Q: What does r2SCAN give for rhombohedral Pt₃InB in R3̄m, no. 166?
A: The absorption cross section per unit volume of a small sphere in water from 400 to 700 nm is 15 μm²/μm³ and the absorption cross section per unit volume of a small sphere in water from 700 to 1350 nm is 4.7 μm²/μm³.

Task: estimate the r²SCAN+rVV10 result for C18H10FeN6Pd in Pnnm.
Answer: N 2p orbital occupancy per atom 3.5, DOS-weighted average of E − E_VBM over occupied N 2p states -5.04 eV, H 1s orbital occupancy per atom 0.6 and DOS-weighted average of E − E_VBM over occupied H 1s states -7.11 eV

Q: What does HSE06 + spin-orbit coupling give for conduction electrons in rhombohedral YScO₃ (yttrium scandate) in R3̄, no. 148?
A: The 900 K Seebeck coefficient when doped to 1e+18 carriers per cubic centimeter is -838 μV/K, the 900 K Seebeck coefficient when doped to 1e+19 carriers per cubic centimeter is -640 μV/K, the 900 K Seebeck coefficient when doped to 1e+20 carriers per cubic centimeter is -442 μV/K and the 900 K Seebeck coefficient when doped to 1e+21 carriers per cubic centimeter is -248 μV/K.

Task: estimate the r2SCAN result for tetragonal ScPt₇Ge₂ in I4/mmm, no. 139.
Answer: real dielectric function ε1(633 nm) 6.2 and optical dielectric constant (imaginary part, 633 nm) 30

Task: estimate the r²SCAN+rVV10 result for BaPt2BiSb in P21/m.
Answer: DOS at EF with SOC 0.49 per eV per atom

Q: What does r²SCAN+rVV10 give for RaAuAmSe3 in Cmcm?
A: The Au 5d orbital occupancy per atom is 9.6, the Au 5d-band center vs. EF (occupied states) is -4.01 eV, the Am 6d orbital occupancy per atom is 2.1, the Am 5f orbital occupancy per atom is 6.5, the Am 5f-band center vs. EF (occupied states) is -0.75 eV and the Se 4p orbital occupancy per atom is 4.8.

Task: estimate the r²SCAN with HSE06 band edges result for silicon on the aluminum site in tetragonal Cu₂InAlSe₄ in I4̄, no. 82.
Answer: ε(+1/0) − Ev 1.45 eV and Ec − ε(+1/0) 0.01 eV

Task: estimate the r²SCAN+rVV10 result for rhombohedral Rb₄La₃YS₈ in R3̄m, no. 166.
Answer: average on-site IFC (Rb) 36 N/m, average on-site IFC (La) 131 N/m, average on-site IFC (Y) 116 N/m and average on-site IFC (S) 81 N/m

Q: What does r2SCAN give for orthorhombic Zr₂AuIn in Pmmm, no. 47?
A: The magnitude of the Zr spin magnetic moment with spin-orbit coupling is 0.43 Bohr magnetons.

Task: estimate the r²SCAN+U result for monoclinic Na₄NiRuO₆ in C2, no. 5.
Answer: NN Ru–O separation 1.93 angstrom, NN Ni–O separation 1.97 angstrom and NN Na–O separation 2.23 angstrom

Task: estimate the r2SCAN result for orthorhombic Sr₅Pd₂Au₂ in Cmce, no. 64.
Answer: electric field gradient Vzz at Pd -6.52 ×10²¹ V/m², asymmetry parameter of the electric field gradient at Pd 0.32, Pd quadrupolar coupling constant CQ (absolute value) 104 MHz and highest zero-field quadrupole resonance frequency of the Pd nuclei 30.6 MHz

Q: What does r2SCAN give for tetragonal La₂CuAu₃Al₄ in P4̄m2, no. 115?
A: The shear modulus of elasticity is 37.8 GPa, the Young modulus is 101 GPa, the Poisson coefficient is 0.33, the mass per unit volume is 8.49 g/cm³, the bulk modulus is 101 GPa and the elastic anisotropy (universal index) is 0.31.

Task: estimate the r2SCAN result for triclinic Sr₂Ru₃O₁₀ in P1, no. 1.
Answer: heat of formation -1.68 eV atom⁻¹

Q: What does r²SCAN+rVV10 give for the (010) surface of triclinic CuNb₂Br₂F₁₂ in P1̄, no. 2?
A: The E_surf is 0.20 J/m^2.

Task: estimate the r²SCAN+rVV10 result for Ba6AsSe2Br3 in C2/m.
Answer: Ba 5p orbital occupancy per atom 5.9, Ba 5p-band center vs. EF (occupied states) -14.84 eV, As 4s orbital occupancy per atom 1.8, As 4s-band center vs. EF (occupied states) -10.17 eV, As 4p orbital occupancy per atom 5.0 and As 4p-band center vs. EF (occupied states) -2.27 eV

Q: What does r²SCAN+rVV10 give for orthorhombic (SCl₃)(AsF₆) in P2₁2₁2₁, no. 19?
A: The S quadrupolar coupling constant CQ (absolute value) is 29.6 MHz and the highest zero-field quadrupole resonance frequency of the S nuclei is 14.8 MHz.

Q: What does r²SCAN+U give for monoclinic Y₂NiB₄O₁₀ in P2₁/c, no. 14?
A: The O 2p orbital occupancy per atom is 4.9 and the DOS-weighted average of E − E_VBM over occupied O 2p states is -3.48 eV.

Q: What does r2SCAN give for NiRhGaAl in Pmmm?
A: The intraband plasma frequency is 6.35 eV, the Fermi velocity vF (rms) is 7.14 ×10⁵ m/s, the resistivity–mean free path product (ρλ) is 9.95 ×10⁻¹⁶ Ω m², the minimum unscreened plasma frequency is 5.06 eV, the largest principal value of ωp is 8.17 eV and the figure of merit ρλ along the optimal transport axis is 6.17 ×10⁻¹⁶ Ω m².

Q: What does r²SCAN+rVV10 give for orthorhombic Cs₂TiS₃ in Cmcm, no. 63?
A: The NN Ti–S separation is 2.23 angstrom and the NN Cs–S separation is 3.47 angstrom.

Task: estimate the MACE-MPA-0 (machine-learned potential) result for rhombohedral AuInAg in R3̄m, no. 166.
Answer: lowest optical-branch frequency at the BZ center (negative for an imaginary mode) 18.14 cm^-1

Q: What does r2SCAN give for monoclinic Cs₅AgF in C2/c, no. 15?
A: The E above hull is 67 meV per atom, the cohesive energy (E_coh) is 1.77 eV atom⁻¹ and the mass per unit volume is 2.31 g/cm³.

Q: What does r2SCAN give for tetragonal Zr₂TiRu₃ in P4/mmm, no. 123?
A: The Ti quadrupolar coupling constant CQ (absolute value) is 4.07 MHz and the highest zero-field quadrupole resonance frequency of the Ti nuclei is 0.873 MHz.

Q: What does r²SCAN+rVV10 give for monoclinic C₆H₁₀Cl₆O₂ in P2₁/c, no. 14?
A: The heat of formation is -0.34 eV atom⁻¹.

Task: estimate the r²SCAN shifted to the HSE06 gap result for tetragonal terbium pyrogermanate (remark: 4f levels left out).
Answer: direct absorption onset at α = 1 μm⁻¹ 5.77 eV, computed energy difference ΔE (absorption onset minus band gap) 0.02 eV, direct absorption onset at α = 10 μm⁻¹ 6.66 eV, α_dir(589 nm) 0.00 per μm and limiting efficiency of a 0.5-micrometre-thick solar cell based on the direct absorption spectrum 0.0 %